Calculated properties

In–Si–Te glass (12 at.% In, 20 at.% Si and 68 at.% Te) by r2SCAN+rVV10 (remark: a learned potential made the glass; this method failed its lab check; its conductivities tend to be low) → κ_AF at 600 K 0.116 W/m·K